cesium zirconium selenide Cs3Zr4Se8 [R3m] | DFT (PBEsol) | conventional cell volume (hexagonal axes) 1279 Å³ | number of atoms in the cell 45
intermetallic Pt2Sn3 [P2_1/m] | CHGNet 0.3.0 (machine-learned potential) | conventional cell volume (10 atoms) 232.8 Å³
barium cobalt ruthenium oxide Ba3Co2RuO9 [Cm] | r²SCAN+U | conventional cell volume 396.3 Å³ | number of atoms in the cell 30 | volume per atom 13.21 Å³
ordered Cd0.8Hg0.2Se [R3m] | HSE06 hybrid DFT | conventional cell volume (hexagonal axes) 872.6 Å³ | number of atoms in the cell 30 | volume per atom 29.09 Å³
barium silver sulfide BaAg2S2 [P-3m1] | r²SCAN+rVV10 | conventional cell volume 118.2 Å³ | number of formula units Z 1 | volume per atom 23.64 Å³
barium rhodium silicide BaRhSi3 [I4mm] | r2SCAN meta-GGA | conventional cell volume 193.8 Å³ | number of formula units Z 2
lutetium orthoaluminate [R32] | optB88-vdW | conventional cell volume (hexagonal axes) 339.9 Å³ | number of atoms in the cell 30 | volume per atom 11.33 Å³
sodium tetrathioarsenate [Pmn2_1] | AM05 | conventional cell volume (16 atoms) 448.7 Å³ | volume per atom 28.05 Å³
Ga2Al2NP3 [R3m] | r²SCAN+D3(BJ) | conventional cell volume (hexagonal axes, 24 atoms) 419.1 Å³
barium tantalum vanadium oxide Ba5Ta2V2O15 [P-3m1] | PBE+U | conventional cell volume (24 atoms) 337.7 Å³
ordered Hf0.5Ti0.5O2 [P-4m2] | r2SCAN meta-GGA | conventional cell volume (6 atoms) 62.80 Å³
tungsten hafnium carbide W2Hf3C5 [R-3m] | DFT (PBEsol) | conventional cell volume (hexagonal axes, 30 atoms) 340.2 Å³ | volume per atom 11.34 Å³
AlSb [P42/mnm] | DFT (PBEsol) | conventional cell volume 247.1 Å³ | number of formula units Z 4
Sr2UCdO6 [Fm-3m] | HSE06 hybrid DFT | conventional cell volume (40 atoms) 618.3 Å³ | volume per atom 15.46 Å³
Cs2BeHBr3 [Pnma] | HSE06+D3 | conventional cell volume (Z = 4) 861.8 Å³
titanium cobalt hydride TiCoH3 [Cmcm] | DFT (PBEsol) | conventional cell volume (Z = 4) 131.6 Å³ | volume per atom 6.580 Å³